DFT results

crystal, case, method, thermopower S with 1e+18 carriers/cm³ at 900 K [μV/K], thermopower S with 1e+19 carriers/cm³ at 900 K [μV/K], thermopower S with 1e+20 carriers/cm³ at 900 K [μV/K], thermopower S with 1e+21 carriers/cm³ at 900 K [μV/K]
fluorite-type uranium dinitride, p-type carriers, HSE06 + SOC, 759, 639, 442, 248